Computed values

When CrMnGa (I4mm) is calculated with r²SCAN, the energy above hull (E_hull) is 45 meV/atom, the cohesive energy per atom is 3.30 eV atom⁻¹, the density of states at the Fermi level is 0.55 per eV per atom, the γ_bare is 3.87 mJ/(mol K²) and the ρ is 6.85 g/cm³. We ran r²SCAN on La2Bi2OS4F (P-4m2) and found that its energy above hull (E_hull) is 56 meV/atom, its cohesive energy per atom is 4.82 eV atom⁻¹, its density of states at the Fermi level is 0.26 per eV per atom, its γ_bare is 6.1 mJ/(mol K²), its ρ is 6.46 g/cm³ and its spin-orbit-corrected formation energy per atom is -2.004 eV atom⁻¹. We ran r²SCAN on PaUS4 (I4_1/amd) and found that its energy above hull (E_hull) is 0.0 meV/atom, its cohesive energy per atom is 5.84 eV atom⁻¹, its density of states at the Fermi level is 0.57 per eV per atom, its γ_bare is 8.04 mJ/(mol K²), its ρ is 7.12 g/cm³ and its spin-orbit-corrected formation energy per atom is -1.892 eV atom⁻¹. We ran r²SCAN on Sc2Ni3PtSi4 (P-4m2) and found that its energy above hull (E_hull) is 5 meV/atom, its cohesive energy per atom is 5.51 eV atom⁻¹, its density of states at the Fermi level is 0.37 per eV per atom, its γ_bare is 8.8 mJ/(mol K²), its ρ is 6.72 g/cm³ and its spin-orbit-corrected formation energy per atom is -0.872 eV atom⁻¹. When Hf2TiNi2 (P4/mbm) is calculated with r²SCAN, the energy above hull (E_hull) is 73 meV/atom, the cohesive energy per atom is 5.67 eV atom⁻¹, the density of states at the Fermi level is 0.97 per eV per atom, the γ_bare is 11.50 mJ/(mol K²), the ρ is 10.64 g/cm³ and the spin-orbit-corrected formation energy per atom is -0.335 eV atom⁻¹. When Y2PdCu3 (Pmm2) is calculated with r²SCAN, the energy above hull (E_hull) is 47 meV/atom, the cohesive energy per atom is 4.41 eV atom⁻¹, the density of states at the Fermi level is 0.59 per eV per atom, the γ_bare is 8.34 mJ/(mol K²) and the ρ is 7.03 g/cm³. We ran r²SCAN on Li5Au2Tl (I4/mmm) and found that its energy above hull (E_hull) is 16 meV/atom, its cohesive energy per atom is 2.50 eV atom⁻¹, its density of states at the Fermi level is 0.33 per eV per atom, its γ_bare is 6.16 mJ/(mol K²), its ρ is 7.86 g/cm³ and its spin-orbit-corrected formation energy per atom is -0.408 eV atom⁻¹. When Ca2Au6Ge (Fm-3m) is calculated with r²SCAN, the energy above hull (E_hull) is 89 meV/atom, the cohesive energy per atom is 3.66 eV atom⁻¹, the density of states at the Fermi level is 0.36 per eV per atom, the γ_bare is 7.56 mJ/(mol K²), the ρ is 11.68 g/cm³ and the spin-orbit-corrected formation energy per atom is -0.477 eV atom⁻¹. When Sc2Rh5In (Pbam) is calculated with r²SCAN, the energy above hull (E_hull) is 50 meV/atom, the cohesive energy per atom is 5.44 eV atom⁻¹, the density of states at the Fermi level is 0.72 per eV per atom, the γ_bare is 13.60 mJ/(mol K²) and the ρ is 9.57 g/cm³. When Pd9AuSb2 (P4/mmm) is calculated with r²SCAN, the energy above hull (E_hull) is 18 meV/atom, the cohesive energy per atom is 4.09 eV atom⁻¹, the density of states at the Fermi level is 0.46 per eV per atom, the γ_bare is 13.0 mJ/(mol K²), the ρ is 12.1 g/cm³ and the spin-orbit-corrected formation energy per atom is -0.298 eV atom⁻¹. We ran r²SCAN on Ba4RhGa3 (Pmm2) and found that its energy above hull (E_hull) is 59 meV/atom, its cohesive energy per atom is 3.20 eV atom⁻¹, its density of states at the Fermi level is 0.76 per eV per atom, its γ_bare is 14.32 mJ/(mol K²) and its ρ is 5.30 g/cm³. We ran r2SCAN+U+rVV10 on K2AgCuCl5 (Cmc2_1) and found that its energy above hull (E_hull) is 50 meV/atom, its density of states at the Fermi level is 0.40 per eV per atom, its γ_bare is 8.46 mJ/(mol K²) and its ρ is 3.21 g/cm³. We ran r2SCAN+rVV10 on La8Sn3Bi3 (C2) and found that its energy above hull (E_hull) is 5 meV/atom, its cohesive energy per atom is 4.75 eV atom⁻¹, its density of states at the Fermi level is 0.81 per eV per atom, its γ_bare is 26.9 mJ/(mol K²), its ρ is 7.35 g/cm³ and its spin-orbit-corrected formation energy per atom is -1.033 eV atom⁻¹. We ran r²SCAN on beta-LaNiSb3 and found that its energy above hull (E_hull) is 8 meV/atom, its cohesive energy per atom is 3.97 eV atom⁻¹, its density of states at the Fermi level is 0.27 per eV per atom, its γ_bare is 3.20 mJ/(mol K²), its ρ is 7.48 g/cm³ and its spin-orbit-corrected formation energy per atom is -0.721 eV atom⁻¹. We ran r²SCAN on CaLa2Al (P4/mmm) and found that its energy above hull (E_hull) is 93 meV/atom, its cohesive energy per atom is 3.54 eV atom⁻¹, its density of states at the Fermi level is 0.94 per eV per atom, its γ_bare is 8.92 mJ/(mol K²) and its ρ is 4.08 g/cm³. When LiEuBO3 (C2/m) is calculated with r²SCAN, the energy above hull (E_hull) is 39 meV/atom, the cohesive energy per atom is 5.85 eV atom⁻¹, the density of states at the Fermi level is 0.03 per eV per atom, the γ_bare is 0.42 mJ/(mol K²) and the ρ is 5.54 g/cm³. When VCrInC (P-3m1) is calculated with r²SCAN, the energy above hull (E_hull) is 71 meV/atom, the cohesive energy per atom is 4.78 eV atom⁻¹, the density of states at the Fermi level is 0.29 per eV per atom, the γ_bare is 2.68 mJ/(mol K²) and the ρ is 7.07 g/cm³. When Sc2Mn12GaGe11 (P-6m2) is calculated with r²SCAN, the energy above hull (E_hull) is 10 meV/atom, the cohesive energy per atom is 3.84 eV atom⁻¹, the density of states at the Fermi level is 0.30 per eV per atom, the γ_bare is 18.7 mJ/(mol K²) and the ρ is 7.26 g/cm³. We ran r²SCAN on Sr2Ni3RhAs4 (P-4m2) and found that its energy above hull (E_hull) is 35 meV/atom, its cohesive energy per atom is 4.18 eV atom⁻¹, its density of states at the Fermi level is 0.57 per eV per atom, its γ_bare is 13.4 mJ/(mol K²) and its ρ is 7.13 g/cm³. We ran r²SCAN on TiPd3Pt6 (P2_1/m) and found that its energy above hull (E_hull) is 25 meV/atom, its cohesive energy per atom is 5.50 eV atom⁻¹, its density of states at the Fermi level is 1.03 per eV per atom, its γ_bare is 24.3 mJ/(mol K²), its ρ is 16.86 g/cm³ and its spin-orbit-corrected formation energy per atom is -0.383 eV atom⁻¹. When Sr8GeBi5 (I-4) is calculated with r2SCAN+rVV10, the energy above hull (E_hull) is 80 meV/atom, the cohesive energy per atom is 3.30 eV atom⁻¹, the density of states at the Fermi level is 0.41 per eV per atom, the γ_bare is 13.6 mJ/(mol K²), the ρ is 5.95 g/cm³ and the spin-orbit-corrected formation energy per atom is -0.988 eV atom⁻¹. When Nb4AuC2S (P-6m2) is calculated with r²SCAN, the energy above hull (E_hull) is 0.0 meV/atom, the cohesive energy per atom is 6.64 eV atom⁻¹, the density of states at the Fermi level is 0.37 per eV per atom, the γ_bare is 6.96 mJ/(mol K²), the ρ is 9.02 g/cm³ and the spin-orbit-corrected formation energy per atom is -0.724 eV atom⁻¹. We ran r²SCAN on La2Pd3As (Fmmm) and found that its energy above hull (E_hull) is 126 meV/atom, its cohesive energy per atom is 4.87 eV atom⁻¹, its density of states at the Fermi level is 0.32 per eV per atom, its γ_bare is 4.50 mJ/(mol K²) and its ρ is 8.22 g/cm³. We ran r²SCAN on Rh4Al21 (Cmce) and found that its energy above hull (E_hull) is 5 meV/atom, its cohesive energy per atom is 4.34 eV atom⁻¹, its density of states at the Fermi level is 0.22 per eV per atom, its γ_bare is 12.8 mJ/(mol K²) and its ρ is 3.95 g/cm³.